Calculated properties

Calculations on Ti6ZnAlC2 (P4/mmm) with MACE-MPA-0 (machine-learned potential) yield a conventional cell volume (Z = 1) of 141.4 Å³ and a volume per atom of 14.14 Å³.

With HSEsol, we obtain for Pb₄Ga₄GeS₁₂ (P4̄2₁c, tetragonal) a conventional cell volume (42 atoms) of 974.4 Å³ and a volume per atom of 23.20 Å³.

With DFT (r2SCAN), we obtain for MgMnSe₂ (Pnnm, orthorhombic) a conventional cell volume (8 atoms) of 162.3 Å³.

Calculations on Sc₁₇Mo₃TcO₃₆ (P1, triclinic) with DFT (r2SCAN) yield a conventional cell volume (57 atoms) of 643.0 Å³.

Calculations on LaAlSe₂ (Cm, monoclinic) with DFT-PBEsol yield a conventional cell volume of 382.9 Å³, a number of atoms in the cell of 16 and a volume per atom of 23.93 Å³.

With r²SCAN+rVV10, we obtain for In₃PS₂ (P3m1, trigonal) a conventional cell volume (6 atoms) of 156.4 Å³ and a volume per atom of 26.07 Å³.

Calculations on Na₂PdI₂Br₄ (I4/mmm, tetragonal) with rev-vdW-DF2 yield a conventional cell volume (Z = 2) of 576.1 Å³.

With DFT-PBE, we obtain for Hf₂TiC₂N (P3̄m1, trigonal) a conventional cell volume of 69.69 Å³, a number of formula units Z of 1 and a volume per atom of 11.61 Å³.

With hybrid DFT (HSE06), we obtain for Ca₃MoO₆ (R3̄, rhombohedral) a conventional cell volume (hexagonal axes, Z = 6) of 826.3 Å³.

With hybrid DFT (HSE06), we obtain for In₂AsP (I4̄2d, tetragonal) a conventional cell volume of 433.1 Å³ and a number of formula units Z of 4.

Calculations on Li₂BaMg₂Si₂ (R3̄m, rhombohedral) with DFT-PBEsol yield a conventional cell volume (hexagonal axes, 21 atoms) of 460.1 Å³.

With r²SCAN+rVV10, we obtain for NiSb₂F₁₂ (P1̄, triclinic) a conventional cell volume (15 atoms) of 185.6 Å³.

Calculations on K₂ThBr₆ (P3̄1m, trigonal) with rVV10 yield a conventional cell volume (Z = 1) of 349.8 Å³.

With PET-MAD-S 1.6 (machine-learned potential), we obtain for cubic LuH₂ a conventional cell volume (12 atoms) of 123.4 Å³.

Calculations on Ca8Pt7TiF48 (R-3) with r²SCAN0 yield a conventional cell volume (hexagonal axes, 192 atoms) of 2870 Å³.

With HSEsol, we obtain for Cu2MgS2 (P42/nmc) a conventional cell volume (Z = 2) of 172.6 Å³ and a volume per atom of 17.26 Å³.

Calculations on YNi₂B₂C (I4/mmm, tetragonal) with optB86b-vdW yield a conventional cell volume (12 atoms) of 129.1 Å³.

Calculations on Sc₂CdS₄ thiospinel with DFT-PBEsol yield a conventional cell volume of 1216 Å³, a number of formula units Z of 8 and a volume per atom of 21.71 Å³.

Calculations on Ca₄Cd (P1̄, triclinic) with DFT-PBEsol yield a conventional cell volume of 176.0 Å³ and a number of atoms in the cell of 5.

Calculations on BaPtTe (P6₃/mmc, hexagonal) with DFT (r2SCAN) yield a conventional cell volume of 175.1 Å³ and a number of formula units Z of 2.

Calculations on Cr2InAs3 (P-6m2) with DFT (r2SCAN) yield a conventional cell volume of 1349 Å³ and a number of atoms in the cell of 72.

With hybrid DFT (HSE06), we obtain for La₄Ir₄NiPd (C2/m, monoclinic) a conventional cell volume of 425.8 Å³ and a number of atoms in the cell of 20.

With DFT (r2SCAN), we obtain for C15 ZrFe₂ a conventional cell volume (24 atoms) of 358.1 Å³.

With DFT (r2SCAN), we obtain for TaNiCo (P6₃/mmc, hexagonal) a conventional cell volume of 76.08 Å³ and a number of formula units Z of 2.